DFT results

According to r2SCAN meta-GGA, Pd2AgTe [Fm-3m] has an E above hull of 102 meV atom⁻¹, a cohesive energy (E_coh) of 3.51 eV per atom, an electronic density of states at the Fermi level N(EF) of 0.39 per eV per atom, a bare electronic specific heat coefficient γ of 3.64 mJ/(mol K²), a crystal density of 10.55 g/cm³ and an energy of formation including the spin-orbit interaction of -0.163 eV per atom.
At the PBEsol+DMFT level, iron carbide (FeC₂) [Immm] shows an electronic specific heat coefficient of 1.476 mJ/(mol K²).
At the PBEsol+DMFT level, HfPtNi₂ intermetallic [P4/mmm] (same cell size and shape as HfPtPd₂) shows an electronic specific heat coefficient of 3.728 mJ/(mol K²).
According to r2SCAN meta-GGA, scandium tantalum oxide (ScTaO₄) [P2₁/c] has a S_vib(50 K) of 6.6 J/(mol K), a S_vib(100 K) of 24.6 J/(mol K), a S_vib(200 K) of 69.6 J/(mol K), a S_vib(298 K) of 109.8 J/(mol K), a S_vib(600 K) of 199.2 J/(mol K) and a S_vib(1000 K) of 271.8 J/(mol K).
According to PBEsol+DMFT, VIrAl₂ intermetallic [P4/mmm] has an electronic specific heat coefficient of 11.448 mJ/(mol K²).
At the r2SCAN, quasi-harmonic to first order, at constant pressure, with the electrons' part, if any level, Ba₃₁O₃₁HBr [P1] shows a r2SCAN-calculated heat capacity Cp at 300 K of 1517 J/(mol K).
According to r2SCAN+rVV10, RhY₄Te₂Se [P2/m] has an E above hull of 36 meV atom⁻¹, a cohesive energy (E_coh) of 5.37 eV per atom, an electronic density of states at the Fermi level N(EF) of 0.60 per eV per atom, a bare electronic specific heat coefficient γ of 11.36 mJ/(mol K²), a crystal density of 6.18 g/cm³ and an energy of formation including the spin-orbit interaction of -1.502 eV per atom.
At the PBEsol+DMFT level, MoFe₂Ni intermetallic [P4/mmm] (under 2.5 GPa) shows an electronic specific heat coefficient of 25.076 mJ/(mol K²).